Zr5Te4 (space group I4/m, No. 87) was studied in SG4, where its electronic density of states near the Fermi level (within about 0.2 eV) equals 0.634 states/eV per atom. InCu2 (space group C2/m, No. 12) was studied in r2SCAN, where its electronic density of states near the Fermi level (within about 0.2 eV) equals 0.231 states/eV per atom.